First-principles data

monoclinic Zn2Al2Se5 (Cc) by HSEsol => cell volume 838.1 Å³, number of formula units Z 4
tetragonal iridium monoboride (P4/nmm) by hybrid DFT (HSE06) => unit cell volume 42.13 Å³, number of formula units Z 2
Cd3Zn2S3Se2 (R3m) by DFT (PBEsol) => conventional cell volume (hexagonal axes) 711.5 Å³, number of atoms in the cell 30
trigonal NaBaAu2Sb2 (P-3m1) by r2SCAN+rVV10 => volume of the conventional unit cell 164.5 Å³, number of formula units Z 1
Zn2NI (Pnma) by vdW-DF-cx => unit cell volume (Z = 4) 311.8 Å³
ScGaN2 (P3m1) by vdW-DF2 => unit-cell volume (4 atoms) 56.35 Å³
rhombohedral Ca2GaSiC6 (R3m) by DFT (r2SCAN) => unit-cell volume (hexagonal axes, Z = 3) 419.1 Å³
Br (Cmce) by r2SCAN+rVV10 => unit cell volume (8 atoms) 243.9 Å³, volume per atom 30.49 Å³
tetragonal Cs2PbSnCl6 (P4/mmm) by DFT (PBE) => unit cell volume (10 atoms) 366.5 Å³
LiMgPdSn-type MnFeCoGa by DFT (r2SCAN) => conventional cell volume (Z = 4) 194.1 Å³, volume per atom 12.13 Å³
hexagonal La2PtSe (P6_3/mmc) by DFT (r2SCAN) => cell volume (Z = 2) 231.1 Å³
tetragonal Mo2Ag2CuAl3 (P4mm) by PET-MAD-S 1.6 (machine-learned potential) => unit cell volume 121.7 Å³, number of formula units Z 1